CeNiCuGe₂(112) surface (space group #129) by RPBE → Ead of H using RPBE -0.43 eV, RPBE-calculated adsorption energy E_ads for CH₃ 0.59 eV, RPBE adsorption energy of H relative to that of CH₃ -1.01 eV
CrFe11Si4 (space group R-3m), (11-20) surface by RPBE → Ead of H using RPBE -0.73 eV, RPBE-calculated adsorption energy E_ads for CH₃ 0.18 eV, RPBE adsorption energy of H relative to that of CH₃ -0.91 eV